* Mg<sub>2</sub>InTaO<sub>6</sub> [R3]: r²SCAN n<sub>o</sub> 1.999, refractive index n<sub>c</sub> (E ∥ c) 1.975
* BaSiB<sub>2</sub>Se<sub>6</sub> [P1]: r²SCAN refractive index with the optical electric field at polar angle 68° from the z-axis and azimuthal angle 162° from the x-axis 2.480, refractive index with the optical electric field at polar angle 71° from the z-axis and azimuthal angle −100° from the x-axis 2.499, refractive index with the optical electric field at polar angle 29° from the z-axis and azimuthal angle 27° from the x-axis 2.577
* LiTlHPO<sub>3</sub> [C2]: r²SCAN n<sub>b</sub> 1.810, refractive index with the optical electric field at polar angle 64° from the z-axis and azimuthal angle 0° from the x-axis 1.829, refractive index with the optical electric field at polar angle 26° from the z-axis and azimuthal angle 180° from the x-axis 1.858
* SeF [P1]: r2SCAN and r2SCAN+rVV10 refractive index with the optical electric field at polar angle 55° from the z-axis and azimuthal angle 92° from the x-axis 1.850, refractive index with the optical electric field at polar angle 36° from the z-axis and azimuthal angle −81° from the x-axis 1.868, refractive index with the optical electric field at polar angle 86° from the z-axis and azimuthal angle −175° from the x-axis 2.595